We ran DFT (r2SCAN) on Sr2ZnF6 in P21/c, No. 14 and found that its elastic stiffness constant C46 is 2.4 GPa. When La2CuSnO6 in P21/m is calculated with DFT (r2SCAN), the elastic stiffness constant C11 is 265 GPa, the elastic stiffness constant C12 is 97.2 GPa, the elastic stiffness constant C13 is 104 GPa, the elastic stiffness constant C22 is 277 GPa, the elastic stiffness constant C23 is 106 GPa and the elastic stiffness constant C33 is 196 GPa. When Zr2SeS2 in C2/m, No. 12 is calculated with DFT (r2SCAN), the elastic stiffness constant C11 is 149 GPa, the elastic stiffness constant C12 is 34.4 GPa, the elastic stiffness constant C13 is 54.6 GPa, the elastic stiffness constant C22 is 150 GPa, the elastic stiffness constant C23 is 53.5 GPa and the elastic stiffness constant C33 is 123 GPa. When Pd4PtAg in Fddd, No. 70 is calculated with DFT (r2SCAN), the elastic stiffness constant C44 is 85.7 GPa, the elastic stiffness constant C55 is 33.6 GPa and the elastic stiffness constant C66 is 86.3 GPa. We ran r2SCAN+U on ZrVO4 in P2/c, No. 13 and found that its elastic stiffness constant C44 is 89.7 GPa, its elastic stiffness constant C55 is 95.8 GPa, its elastic stiffness constant C66 is 95.1 GPa, its elastic stiffness constant C15 is 11.4 GPa, its elastic stiffness constant C25 is -8.5 GPa and its elastic stiffness constant C35 is -14.7 GPa. We ran r2SCAN+rVV10 on BaHo2S4 in Pnma, No. 62 and found that its elastic stiffness constant C44 is 44.1 GPa, its elastic stiffness constant C55 is 31.3 GPa and its elastic stiffness constant C66 is 37.5 GPa. When Li8N2Se in I41md is calculated with DFT (r2SCAN), the elastic stiffness constant C11 is 114 GPa, the elastic stiffness constant C12 is 19.6 GPa, the elastic stiffness constant C13 is 26.1 GPa, the elastic stiffness constant C33 is 103 GPa, the elastic stiffness constant C44 is 35.9 GPa and the elastic stiffness constant C66 is 33.9 GPa. When Ag2AsS3 in Imm2, No. 44 is calculated with DFT (r2SCAN), the elastic stiffness constant C44 is 19.4 GPa, the elastic stiffness constant C55 is 13.2 GPa and the elastic stiffness constant C66 is 5.8 GPa. We ran DFT (r2SCAN) on YTaO4 in P21/c, No. 14 and found that its elastic stiffness constant C46 is 1.6 GPa. When AlTe2 in C2/m, No. 12 is calculated with r2SCAN+rVV10 (remark: elastically unstable), the elastic stiffness constant C11 is 23.2 GPa, the elastic stiffness constant C12 is 0.5 GPa, the elastic stiffness constant C13 is -1.1 GPa, the elastic stiffness constant C22 is 121 GPa, the elastic stiffness constant C23 is 12.1 GPa and the elastic stiffness constant C33 is 53.9 GPa. When SrTaO3 in P4/mbm, No. 127 is calculated with DFT (r2SCAN), the elastic stiffness constant C11 is 267 GPa, the elastic stiffness constant C12 is 140 GPa, the elastic stiffness constant C13 is 123 GPa, the elastic stiffness constant C33 is 399 GPa, the elastic stiffness constant C44 is 62.0 GPa and the elastic stiffness constant C66 is 150 GPa. We ran r2SCAN+rVV10 on K2GeSe4 in P21/c, No. 14 and found that its elastic stiffness constant C44 is 13.7 GPa, its elastic stiffness constant C55 is 8.0 GPa, its elastic stiffness constant C66 is 7.7 GPa, its elastic stiffness constant C15 is -1.9 GPa, its elastic stiffness constant C25 is 4.4 GPa and its elastic stiffness constant C35 is -2.8 GPa. When Ti3O5 in C2/m, No. 12 is calculated with r2SCAN+U, the elastic stiffness constant C11 is 213 GPa, the elastic stiffness constant C12 is 97.1 GPa, the elastic stiffness constant C13 is 76.6 GPa, the elastic stiffness constant C22 is 405 GPa, the elastic stiffness constant C23 is 94.2 GPa and the elastic stiffness constant C33 is 285 GPa. When Ca2Pd2Al in C2/c, No. 15 is calculated with DFT (r2SCAN), the elastic stiffness constant C44 is 26.7 GPa, the elastic stiffness constant C55 is 35.1 GPa, the elastic stiffness constant C66 is 36.7 GPa, the elastic stiffness constant C15 is -9.4 GPa, the elastic stiffness constant C25 is 3.4 GPa and the elastic stiffness constant C35 is -8.3 GPa. We ran r2SCAN+rVV10 on Ac2NpN2Te2 in C2/m, No. 12 and found that its elastic stiffness constant C44 is 35.5 GPa, its elastic stiffness constant C55 is 34.6 GPa, its elastic stiffness constant C66 is 33.4 GPa, its elastic stiffness constant C15 is -6.3 GPa, its elastic stiffness constant C25 is 1.8 GPa and its elastic stiffness constant C35 is -5.4 GPa. We ran r2SCAN+rVV10 on C14H26CoO6 in P-1, No. 2 and found that its elastic stiffness constant C45 is 2.5 GPa, its elastic stiffness constant C46 is 1.5 GPa and its elastic stiffness constant C56 is 3.8 GPa. We ran r2SCAN+rVV10 on CdI2-type GeI2 and found that its elastic stiffness constant C11 is 45.8 GPa, its elastic stiffness constant C12 is 11.6 GPa, its elastic stiffness constant C13 is 8.6 GPa, its elastic stiffness constant C33 is 23.7 GPa, its elastic stiffness constant C44 is 6.9 GPa and its elastic stiffness constant C14 is -3.2 GPa. We ran DFT (r2SCAN) on SmMoO4Cl in C2/m and found that its elastic stiffness constant C44 is 11.9 GPa, its elastic stiffness constant C55 is 32.0 GPa, its elastic stiffness constant C66 is 5.1 GPa, its elastic stiffness constant C15 is 9.8 GPa, its elastic stiffness constant C25 is -4.3 GPa and its elastic stiffness constant C35 is -4.9 GPa. When Sr2Rh2Al in Immm, No. 71 is calculated with DFT (r2SCAN), the elastic stiffness constant C44 is 19.7 GPa, the elastic stiffness constant C55 is 25.2 GPa and the elastic stiffness constant C66 is 38.1 GPa. When Ba2In2O5 in Pmm2, No. 25 is calculated with DFT (r2SCAN), the elastic stiffness constant C11 is 196 GPa, the elastic stiffness constant C12 is 84.3 GPa, the elastic stiffness constant C13 is 74.6 GPa, the elastic stiffness constant C22 is 177 GPa, the elastic stiffness constant C23 is 76.4 GPa and the elastic stiffness constant C33 is 144 GPa. We ran DFT (r2SCAN) on Hf4AuIn in P4/mmm, No. 123 and found that its elastic stiffness constant C11 is 214 GPa, its elastic stiffness constant C12 is 39.7 GPa, its elastic stiffness constant C13 is 96.4 GPa, its elastic stiffness constant C33 is 157 GPa, its elastic stiffness constant C44 is 80.9 GPa and its elastic stiffness constant C66 is 42.2 GPa. When C12H34Gd2N2O26P4 in P-1, No. 2 is calculated with r2SCAN+rVV10, the elastic stiffness constant C45 is -1.9 GPa, the elastic stiffness constant C46 is -0.5 GPa and the elastic stiffness constant C56 is 3.9 GPa. We ran r2SCAN+U on Tb2Co(SO4)2(TeO3)2 in P-1, No. 2 and found that its elastic stiffness constant C24 is 0.8 GPa, its elastic stiffness constant C25 is -10.7 GPa, its elastic stiffness constant C26 is -1.7 GPa, its elastic stiffness constant C34 is 9.7 GPa, its elastic stiffness constant C35 is -4.1 GPa and its elastic stiffness constant C36 is 11.9 GPa. When C5H5CuN6O in P21/c is calculated with r2SCAN+rVV10, the elastic stiffness constant C44 is 8.5 GPa, the elastic stiffness constant C55 is 20.9 GPa, the elastic stiffness constant C66 is 3.8 GPa, the elastic stiffness constant C15 is 31.3 GPa, the elastic stiffness constant C25 is 2.7 GPa and the elastic stiffness constant C35 is 16.1 GPa. We ran DFT (r2SCAN) on Na2BeO2 in P21/c, No. 14 and found that its elastic stiffness constant C46 is -1.7 GPa. When La2Y3Ru2 in C2/m, No. 12 is calculated with DFT (r2SCAN), the elastic stiffness constant C46 is 0.4 GPa. When SrPt in P63/mmc, No. 194 is calculated with DFT (r2SCAN), the elastic stiffness constant C11 is 87.3 GPa, the elastic stiffness constant C12 is 38.7 GPa, the elastic stiffness constant C13 is 45.7 GPa, the elastic stiffness constant C33 is 137 GPa and the elastic stiffness constant C44 is 24.7 GPa. When monoclinic NiP2 in C2/c is calculated with DFT (r2SCAN), the elastic stiffness constant C11 is 132 GPa, the elastic stiffness constant C12 is 62.5 GPa, the elastic stiffness constant C13 is 101 GPa, the elastic stiffness constant C22 is 370 GPa, the elastic stiffness constant C23 is 73.9 GPa and the elastic stiffness constant C33 is 265 GPa. We ran DFT (r2SCAN) on SrZn2(AsO4)2 in P21/c, No. 14 and found that its elastic stiffness constant C44 is 31.2 GPa, its elastic stiffness constant C55 is 16.3 GPa, its elastic stiffness constant C66 is 27.3 GPa, its elastic stiffness constant C15 is -8.2 GPa, its elastic stiffness constant C25 is -5.0 GPa and its elastic stiffness constant C35 is 2.2 GPa. When InAl2P3 in Cc, No. 9 is calculated with DFT (r2SCAN), the elastic stiffness constant C46 is -13.6 GPa. When Sr2Fe2O5 in Pbam, No. 55 is calculated with r2SCAN+U, the elastic stiffness constant C44 is 75.2 GPa, the elastic stiffness constant C55 is 79.1 GPa and the elastic stiffness constant C66 is 71.9 GPa. We ran DFT (r2SCAN) on Y3TaN4 in Cmmm and found that its elastic stiffness constant C44 is 144 GPa, its elastic stiffness constant C55 is 169 GPa and its elastic stiffness constant C66 is 145 GPa.